DFT results

r2SCAN+D3(BJ)-ATM run on MoAl (Fd-3m, no. 227) finished: cell volume V (Z = 8) = 236.2 Å³, volume per atom = 14.76 Å³
r2SCAN run on LaIrIn2 (Cmcm, no. 63) finished: cell volume V = 373.8 Å³, number of atoms in the cell = 16
rigid-ion Morse (force field) run on GeSiO4 (P321, no. 150) finished: volume of the conventional unit cell = 218.1 Å³, number of formula units Z = 2, volume per atom = 18.18 Å³
r2SCAN run on ThMn2H6 (Imm2) finished: unit-cell volume (Z = 2) = 162.7 Å³, volume per atom = 9.040 Å³
r2SCAN run on BaCu2SiP3 (P42/mmc, no. 131) finished: unit cell volume = 270.9 Å³, number of atoms in the cell = 14
LDA run on chalcopyrite CdSnAs2 finished: unit cell volume = 434.3 Å³, number of atoms in the cell = 16
r2SCAN run on LaRhO3 (Cmcm, no. 63) finished: unit cell volume (Z = 4) = 246.6 Å³
PBEsol run on Ca2MgH4As2O10 (P-1, no. 2) finished: volume of the unit cell = 198.1 Å³, number of atoms in the cell = 19
TPSS run on MnPdPtCo (P4mm) finished: volume of the unit cell = 54.35 Å³, number of formula units Z = 1
r2SCAN+rVV10 run on Cs4HSeCl (I4mm, no. 107) finished: unit-cell volume (Z = 2) = 550.3 Å³, volume per atom = 39.31 Å³
PBEsol run on Mn3Ga (Pmm2) (remark: doubtful) finished: unit-cell volume (4 atoms) = 46.34 Å³
HSE06 run on AgZnGaSe3 (Cm, no. 8) finished: unit cell volume = 293.9 Å³, number of atoms in the cell = 12